Zr2TiNi3PdAs4 [Pm] was studied in r²SCAN + spin-orbit coupling (remark: The undoped crystal's own electrons and holes change the coefficient by 10 μV/K or more up to 10²⁰ per cm³ at 300 K, up to 10²¹ at 600 K and up to 10²¹ at 900 K, and the second set's often at heavier doping and lower temperature too. Those values, of which some even have their sign reversed, hang on the overlap, and on giving electrons and holes the same relaxation time. r2SCAN can close a real gap. HSE06 gives these bands no gap), where its 300 K thermoelectric power (TEP) without doping equals -3 μV K⁻¹, its 600 K thermoelectric power (TEP) without doping equals -10 μV K⁻¹ and its 900 K thermoelectric power (TEP) without doping equals -13 μV K⁻¹.